{"compound": "a-Zr0.62Nb0.24Hf0.14O2.12", "method": "r2SCAN+rVV10", "remark": "a learned potential made the glass; this method failed its lab check; its conductivities tend to be low", "100 K thermal conductivity by the Allen-Feldman (AF) method [W m⁻¹ K⁻¹]": 0.452, "150 K thermal conductivity by the Allen-Feldman (AF) method [W m⁻¹ K⁻¹]": 0.643, "200 K thermal conductivity by the Allen-Feldman (AF) method [W m⁻¹ K⁻¹]": 0.783, "250 K thermal conductivity by the Allen-Feldman (AF) method [W m⁻¹ K⁻¹]": 0.882, "400 K thermal conductivity by the Allen-Feldman (AF) method [W m⁻¹ K⁻¹]": 1.04, "500 K thermal conductivity by the Allen-Feldman (AF) method [W m⁻¹ K⁻¹]": 1.09}
{"compound": "a-Zr0.36La0.26Nb0.23Y0.15O1.91", "method": "r2SCAN+rVV10", "remark": "a learned potential made the glass; this method failed its lab check; its conductivities tend to be low", "600 K thermal conductivity by the Allen-Feldman (AF) method [W m⁻¹ K⁻¹]": 0.994}